DFT results

At the r2SCAN+rVV10 level, Ru2SO6 (P212121) shows a unit cell volume of 835.2 Å³ and a number of atoms in the cell of 72.

At the DFT (r2SCAN) level, RbAgF3 (Pm-3m) shows a unit cell volume of 82.30 Å³, a number of atoms in the cell of 5 and a volume per atom of 16.46 Å³.

At the DFT (r2SCAN) level, VWSb4 (Cm) shows a unit cell volume (12 atoms) of 254.6 Å³.

According to DFT (r2SCAN), Hf2Os3IrGe2 (P-4m2) has a unit cell volume of 124.2 Å³ and a number of atoms in the cell of 8.

According to PBE0, NbNi3 (Pmmn) has a unit cell volume of 95.44 Å³ and a number of formula units Z of 2.

At the rev-vdW-DF2 level, B2 YRh (Pm-3m) shows a unit cell volume (Z = 1) of 39.58 Å³.

At the r2SCAN+rVV10 level, NbPt (Pmma) shows a unit cell volume of 64.31 Å³, a number of formula units Z of 2 and a volume per atom of 16.08 Å³.

At the DFT (r2SCAN) level, Ir2Si3 (P63/mmc) shows a unit cell volume of 152.0 Å³ and a number of formula units Z of 2.